DFT results

amorphous Al50N50 (at.%), tellurium substituting for aluminum (Te_{Al}), site-to-site average by HSE06 (remark: this method failed its lab check in oxides; a learned potential made the glass) => transition level below conduction band (+3/+1) 3.24 eV
Sr2Bi2O7 (space group No. 74), lanthanum substituting for strontium (La_{Sr}), 4a (0, 0, 0) by r2SCAN with HSE06 band edges (remark: further charges may be stable; Its formation energy is below zero at every Fermi level, so either the crystal takes up this defect in bulk, or a competing phase that would limit it isn't listed) => transition level below conduction band (+1/0) 0.01 eV
tetragonal strontium hafnate (space group No. 140), nickel substituting for hafnium (Ni_{Hf}) by r2SCAN with HSE06 band edges (remark: further charges may be stable; The perfect crystal gains by a distortion that a defect or a carrier set off in another calculation, so it is probably unstable at 0 K, and these numbers are for the undistorted form) => transition level below conduction band (+3/+2) 5.13 eV, transition level above valence band (-1/-2) 2.06 eV, transition level below conduction band (-1/-2) 3.66 eV
CaWO4 (calcium tungstate) (space group No. 88), tungsten vacancy (V_{W}) by r2SCAN with HSE06 band edges => transition level below conduction band (+2/+1) 5.15 eV, transition level above valence band (-1/-2) 3.30 eV, transition level below conduction band (-1/-2) 2.38 eV, transition level above valence band (-2/-3) 3.57 eV, transition level below conduction band (-2/-3) 2.12 eV
Ca4GeN4 (space group P21/c), Ni on Ge's site by HSE06 => transition level below conduction band (+2/0) 1.50 eV, transition level above valence band (0/-1) 1.27 eV, transition level below conduction band (0/-1) 1.19 eV
ordered In0.5Al0.5N (space group No. 26), nitrogen interstitial (N_{i}) by r2SCAN with HSE06 band edges (remark: further charges may be stable) => transition level below conduction band (+2/+1) 1.99 eV, transition level above valence band (+1/0) 1.84 eV, transition level below conduction band (+1/0) 0.67 eV, transition level above valence band (0/-1) 2.39 eV, transition level below conduction band (0/-1) 0.12 eV
Sr3WO6 (tristrontium tungstate) (space group No. 148), nitrogen substituting for oxygen (N_{O}), frac. coords [0.03, 0.17, 0.9], Wyckoff symbol 18f by r2SCAN with HSE06 band edges (remark: further charges may be stable) => transition level below conduction band (+3/+2) 4.66 eV, transition level above valence band (+2/0) 1.69 eV, transition level below conduction band (+2/0) 3.05 eV, transition level above valence band (0/-1) 1.83 eV, transition level below conduction band (0/-1) 2.91 eV
YF3 (yttrium fluoride) (space group No. 176), copper interstitial (Cu_{i}) by r2SCAN with HSE06 band edges (remark: further charges may be stable) => transition level below conduction band (+3/+2) 9.39 eV, transition level above valence band (+2/+1) 3.87 eV, transition level below conduction band (+2/+1) 6.56 eV, transition level above valence band (+1/0) 8.18 eV, transition level below conduction band (+1/0) 2.25 eV